Simulation summary

HSE06 with spin–orbit coupling run on CaCu2S2 (space group P-3m1, trigonal), hole transport finished: Seebeck coefficient at 600 K (doping 1e+18 per cm³) = 667 μV/K, Seebeck coefficient at 600 K (doping 1e+19 per cm³) = 469 μV/K, Seebeck coefficient at 600 K (doping 1e+20 per cm³) = 278 μV/K, Seebeck coefficient at 600 K (doping 1e+21 per cm³) = 113 μV/K
HSE06 hybrid DFT run on TlHg2PuBr8 (space group P-1, triclinic) finished: theoretical band gap = 2.5 eV